| Crystal | Symmetry | Method | Volume of the unit cell [Å³] | Number of atoms in the cell | Volume per atom [Å³] |
|---|---|---|---|---|---|
| monoclinic CrFeCo2N4 | Cm | DFT (PBEsol) | 149.8 | 16 | 9.362 |